First-principles data

- Pm-3m PrCd(110) on Pnma SrY2O4(101): r²SCAN+rVV10 shortest interatomic distance across the interface 2.28 Å, interface dipole (ID) 0.919 eV
- TiO2(101) [I4_1/amd] on top of rhombohedral InF3(01-12): r²SCAN+rVV10 shortest interatomic distance across the interface 2.00 Å, interface dipole (ID) -0.820 eV
- orthorhombic Ni3B(001) on top of wurtz-stannite Cu2CdSiS4(110): r²SCAN+rVV10 shortest interatomic distance across the interface 2.12 Å, interface dipole (ID) 0.24 eV
- AlB2-type YSi2(11-20) on top of trigonal Nd2O2Se(0001): r²SCAN+rVV10 shortest interatomic distance across the interface 1.80 Å, interface dipole (ID) 1.26 eV
- tetragonal Mo5Si3(110) on top of cubic CdS(110): r²SCAN+rVV10 shortest interatomic distance across the interface 2.22 Å, interface dipole (ID) -0.13 eV
- hexagonal PtSb(10-10) on top of orthorhombic Al2TiO5(011): r²SCAN+rVV10 shortest interatomic distance across the interface 3.03 Å, interface dipole (ID) -0.18 eV
- cubic BaF2(110) on top of cuprite Cu2O(110): r²SCAN+rVV10 shortest interatomic distance across the interface 2.08 Å
- hexagonal Nb2AlC(0001) on top of hexagonal Ba4Ta2O9(10-10), fit 2: r²SCAN+rVV10 shortest interatomic distance across the interface 1.99 Å, interface dipole (ID) 3.28 eV
- Fm-3m HfC(100) on R-3m NaTmS2(0001): r²SCAN+rVV10 shortest interatomic distance across the interface 2.50 Å, interface dipole (ID) 1.31 eV
- hexagonal Nb2GaC(0001) on top of rhombohedral RbLuSe2(0001): r²SCAN+rVV10 shortest interatomic distance across the interface 3.73 Å, interface dipole (ID) 3.12 eV
- cubic YMg(100) on top of cubic CaO(100): r²SCAN+rVV10 shortest interatomic distance across the interface 2.45 Å, interface dipole (ID) 2.82 eV
- tetragonal InGaSb2(001) [zincblende (100)] on top of cubic GaSb(100), fit 2: r²SCAN+rVV10 shortest interatomic distance across the interface 2.64 Å, interfacial dipole step Δ_dip 0.01 eV
- monoclinic Ni3Sn4(001) on top of L10 MnPt(001): r²SCAN+rVV10 shortest interatomic distance across the interface 2.61 Å
- rhombohedral GeTe(11-20) on top of cuprite Cu2O(110): r²SCAN+rVV10 shortest interatomic distance across the interface 2.37 Å
- cubic LaPb3(100) on top of tetragonal BaWO4(001): r²SCAN+rVV10 shortest interatomic distance across the interface 2.56 Å, interface dipole (ID) 0.743 eV
- orthorhombic ScAlN2(010) [wurtzite (10-10)] on top of trigonal SiO2(01-11), fit 3: r²SCAN+rVV10 shortest interatomic distance across the interface 1.72 Å
- P-3m1 TiSe2(0001) on R-3m Bi2Te2S(0001): r²SCAN+rVV10 shortest interatomic distance across the interface 3.53 Å, interface dipole (ID) 0.369 eV
- rhombohedral Y2C(10-14) on top of cubic ZnS(110): r²SCAN+rVV10 shortest interatomic distance across the interface 2.10 Å, interface dipole (ID) -1.98 eV
- L10 NbIr(100) on top of orthorhombic PtO2(100): r²SCAN+rVV10 shortest interatomic distance across the interface 1.97 Å, interface dipole (ID) -2.98 eV
- Fd-3m MgAl2O4(100) on Fd-3m ZnAl2O4(100), fit 2: r²SCAN+rVV10 shortest interatomic distance across the interface 1.91 Å
- cubic YPt3(110) on top of perovskite LaLuO3(100): r²SCAN+rVV10 shortest interatomic distance across the interface 2.14 Å, interface dipole (ID) 0.69 eV
- trigonal ZrTe2(0001) on top of tetragonal Sr4As2O(001): r²SCAN+rVV10 shortest interatomic distance across the interface 3.34 Å, interface dipole (ID) 1.43 eV